Computed values

Crystal  Space group  Theory  Result
Sc4SbTe2Se  #139  MACE-MPA-0 (machine-learned potential)  cell volume V (Z = 2) 389.0 Å³; volume per atom 24.31 Å³
Rh3Ti2Hf  #123  r2SCAN  cell volume V (Z = 1) 93.06 Å³
K2LiV5O14·5H2O  #2  r2SCAN  cell volume V 784.4 Å³; number of atoms in the cell 74
Cu2Al3  P-3m1  PBEsol  cell volume V 72.48 Å³; number of formula units Z 1
AlCu3  #47  PBEsol  cell volume V 48.13 Å³; number of atoms in the cell 4
rhombohedral bismuth  #166  LAK  cell volume V (hexagonal axes, 6 atoms) 254.8 Å³; volume per atom 42.47 Å³
C8H7BrO2  #2  PET-OMAD-S+D3(BJ) (machine-learned potential)  cell volume V (36 atoms) 360.6 Å³
Ga2Ce  #191  SevenNet-0 (machine-learned potential)  cell volume V (3 atoms) 67.37 Å³